crystal; symmetry; system; functional; result
zinc-blende GaSb; F-43m; Zn on Ga's site next to interstitial H; r2SCAN; E_b (positive means attraction) for (Zn_{Ga}–H_{i})^× formed from Zn_{Ga}′ + H_{i}^• 0.52 eV
monoclinic AcCrO4Br; C2/m; -; r2SCAN + spin-orbit coupling; "valence-band spin splitting 0.00 meV; valence-band spin-splitting coefficient α 0.00 eV Å; conduction-band spin splitting Δ_c 0.00 meV; conduction-band spin-splitting coefficient α 0.00 eV Å"
monoclinic ordered Sc2Te2.5Se0.5; C2/m; -; r2SCAN+rVV10; "real part of the dielectric function at 633 nm 11; imaginary relative permittivity (2nk) at 633 nm 15"
CuAl2Cr3Se8; R3m; -; r2SCAN; conduction-band effective mass 0.98 m_0